First-principles data

## Gd₃Lu₁₃O₂₄ (C2)
r2SCAN and HSE06 results
maximum TSM electromechanical coupling k²: 0.0 %
highest transverse thin-film piezoelectric coefficient e31,f: 0.05 C m⁻²
maximum piezoelectric energy-harvesting figure of merit (FOM): 0.03 GPa

## MgCd2S3 (Cmc21)
r²SCAN results
maximum TSM electromechanical coupling k²: 6.0 %
highest transverse thin-film piezoelectric coefficient e31,f: 0.47 C m⁻²
maximum piezoelectric energy-harvesting figure of merit (FOM): 2.9 GPa

## Sr₂GeO₄ (Pna2₁)
r²SCAN results
maximum TSM electromechanical coupling k²: 1.0 %
highest transverse thin-film piezoelectric coefficient e31,f: 0.21 C m⁻²
maximum piezoelectric energy-harvesting figure of merit (FOM): 0.4 GPa

## CuGaTeS (Cc)
r²SCAN results
maximum TSM electromechanical coupling k²: 0.2 %
highest transverse thin-film piezoelectric coefficient e31,f: 0.12 C m⁻²
maximum piezoelectric energy-harvesting figure of merit (FOM): 0.1 GPa

## defect chalcopyrite CdAl₂Te₄ (I4̄)
r2SCAN+rVV10 and r2SCAN results
maximum TSM electromechanical coupling k²: 0.7 %
highest transverse thin-film piezoelectric coefficient e31,f: 0.13 C m⁻²
maximum piezoelectric energy-harvesting figure of merit (FOM): 0.2 GPa

## Sr3Lu4O9 (R3)
r²SCAN results
maximum TSM electromechanical coupling k²: 0.9 %
highest transverse thin-film piezoelectric coefficient e31,f: 0.31 C m⁻²
maximum piezoelectric energy-harvesting figure of merit (FOM): 0.8 GPa

## CuNiP₂O₇ (C2)
r2SCAN+U and HSE06 results
maximum TSM electromechanical coupling k²: 20.5 %
highest transverse thin-film piezoelectric coefficient e31,f: 2.46 C m⁻²
maximum piezoelectric energy-harvesting figure of merit (FOM): 34.6 GPa

## AgAlSiTe4 (I-4)
r2SCAN+rVV10 and r2SCAN results
maximum TSM electromechanical coupling k²: 0.2 %
highest transverse thin-film piezoelectric coefficient e31,f: 0.08 C m⁻²
maximum piezoelectric energy-harvesting figure of merit (FOM): 0.07 GPa

## Ba₂TiOF₆ (Cc)
r²SCAN results
maximum TSM electromechanical coupling k²: 4.6 %
highest transverse thin-film piezoelectric coefficient e31,f: 0.41 C m⁻²
maximum piezoelectric energy-harvesting figure of merit (FOM): 1.5 GPa

## CdIn₄P₄Se (R3m)
r2SCAN+rVV10 and r2SCAN results
maximum TSM electromechanical coupling k²: 0.2 %
highest transverse thin-film piezoelectric coefficient e31,f: 0.09 C m⁻²
maximum piezoelectric energy-harvesting figure of merit (FOM): 0.1 GPa

## Ag2ZnSnTeS3 (Cm)
r2SCAN+rVV10 and r2SCAN results
maximum TSM electromechanical coupling k²: 1.9 %
highest transverse thin-film piezoelectric coefficient e31,f: 0.30 C m⁻²
maximum piezoelectric energy-harvesting figure of merit (FOM): 1.0 GPa

## MgMnVF₆ (P4₂nm)
r2SCAN+U and HSE06 results
maximum TSM electromechanical coupling k²: 0.1 %
highest transverse thin-film piezoelectric coefficient e31,f: 0.07 C m⁻²
maximum piezoelectric energy-harvesting figure of merit (FOM): 0.11 GPa

## half-Heusler NbRuSb (F-43m)
r²SCAN results
maximum TSM electromechanical coupling k²: 8.9 %
highest transverse thin-film piezoelectric coefficient e31,f: 1.82 C m⁻²
maximum piezoelectric energy-harvesting figure of merit (FOM): 10.3 GPa

## Mg₃HgS₄ (Pmn2₁)
r²SCAN results
maximum TSM electromechanical coupling k²: 6.3 %
highest transverse thin-film piezoelectric coefficient e31,f: 0.49 C m⁻²
maximum piezoelectric energy-harvesting figure of merit (FOM): 3.1 GPa

## Ca₄SbAsO (I4mm)
r²SCAN results
maximum TSM electromechanical coupling k²: 2.7 %
highest transverse thin-film piezoelectric coefficient e31,f: 0.33 C m⁻²
maximum piezoelectric energy-harvesting figure of merit (FOM): 0.66 GPa

## Ca4Al6O12Te (I-43m)
r²SCAN results
maximum TSM electromechanical coupling k²: 9.1 %
highest transverse thin-film piezoelectric coefficient e31,f: 0.61 C m⁻²
maximum piezoelectric energy-harvesting figure of merit (FOM): 4.7 GPa

## Cd5TeSe4 (P3m1)
r2SCAN+rVV10 and r2SCAN results
maximum TSM electromechanical coupling k²: 2.6 %
highest transverse thin-film piezoelectric coefficient e31,f: 0.30 C m⁻²
maximum piezoelectric energy-harvesting figure of merit (FOM): 0.97 GPa

## Cs₂S₂O₆ (P6₃mc)
r²SCAN results
maximum TSM electromechanical coupling k²: 5.5 %
highest transverse thin-film piezoelectric coefficient e31,f: 0.17 C m⁻²
maximum piezoelectric energy-harvesting figure of merit (FOM): 0.53 GPa

## MgInAlS₄ (I4̄)
r²SCAN results
maximum TSM electromechanical coupling k²: 3.9 %
highest transverse thin-film piezoelectric coefficient e31,f: 0.29 C m⁻²
maximum piezoelectric energy-harvesting figure of merit (FOM): 1.2 GPa

## Cd₃Te₂S (P3m1)
r2SCAN+rVV10 and r2SCAN results
maximum TSM electromechanical coupling k²: 1.0 %
highest transverse thin-film piezoelectric coefficient e31,f: 0.16 C m⁻²
maximum piezoelectric energy-harvesting figure of merit (FOM): 0.3 GPa

## Cu₂InGaS₄ (I4̄)
r²SCAN results
maximum TSM electromechanical coupling k²: 0.9 %
highest transverse thin-film piezoelectric coefficient e31,f: 0.22 C m⁻²
maximum piezoelectric energy-harvesting figure of merit (FOM): 0.5 GPa

## Sr₆Y₂Al₄O₁₅ (C2)
r²SCAN results
maximum TSM electromechanical coupling k²: 1.8 %
highest transverse thin-film piezoelectric coefficient e31,f: 0.40 C m⁻²
maximum piezoelectric energy-harvesting figure of merit (FOM): 1.0 GPa

## PtGeSe (Pca2₁)
r²SCAN results
maximum TSM electromechanical coupling k²: 0.3 %
highest transverse thin-film piezoelectric coefficient e31,f: 0.34 C m⁻²
maximum piezoelectric energy-harvesting figure of merit (FOM): 0.5 GPa

## Zn₂Sn₂AsP₃ (C2)
r²SCAN results
maximum TSM electromechanical coupling k²: 0.0 %
highest transverse thin-film piezoelectric coefficient e31,f: 0.08 C m⁻²
maximum piezoelectric energy-harvesting figure of merit (FOM): 0.1 GPa

## apatite-type Ba₅Os₃O₁₅Cl
r2SCAN and HSE06 results
maximum TSM electromechanical coupling k²: 1.8 %
highest transverse thin-film piezoelectric coefficient e31,f: 0.17 C m⁻²
maximum piezoelectric energy-harvesting figure of merit (FOM): 0.31 GPa

## wurtzite-derived Zn₃MoN₄
r²SCAN results
maximum TSM electromechanical coupling k²: 1.6 %
highest transverse thin-film piezoelectric coefficient e31,f: 0.59 C m⁻²
maximum piezoelectric energy-harvesting figure of merit (FOM): 2.5 GPa